First-principles data

Within r²SCAN, Y6Co2Pd (Immm, #71) is found to have a conventional cell volume of 877.0 Å³, a number of formula units Z of 4 and a volume per atom of 24.36 Å³. Within MACE-MPA-0 (machine-learned potential), SrHfP2O8 (C2/m, #12) is found to have a conventional cell volume (24 atoms) of 347.3 Å³. Hg2AsI (P3m1, #156) was studied in PET-OMat-S (machine-learned potential), where its conventional cell volume equals 125.2 Å³, its number of formula units Z equals 1 and its volume per atom equals 31.30 Å³. C7H10O5 (P1, #1) was studied in r2SCAN+D3(BJ) (remark: doubtful), where its conventional cell volume equals 184.6 Å³, its number of atoms in the cell equals 22 and its volume per atom equals 8.393 Å³. Within r²SCAN, Ag5F3Br2 (C2/m, #12) is found to have a conventional cell volume (20 atoms) of 365.9 Å³. Within BEEF-vdW, Mg4Bi (P-3m1, #164) is found to have a conventional cell volume (5 atoms) of 127.3 Å³ and a volume per atom of 25.45 Å³. Within GFN1-xTB (tight binding), SnGe (P63/mmc, #194) (remark: doubtful: it relaxed to a cell whose proportions differ from the given one's by over 8%) is found to have a conventional cell volume of 85.56 Å³ and a number of formula units Z of 2. Li2VN2 (Ibam) was studied in r²SCAN, where its conventional cell volume (Z = 4) equals 214.4 Å³.